Calculated properties

We ran hybrid DFT (HSE06) on Ag3Rb3As2 (R-3m) and found that its calculated min. direct gap is 1.91 eV.

We ran hybrid DFT (HSE06) on BeB2O4 (R-3) and found that its calculated band gap Eg is 9.66 eV.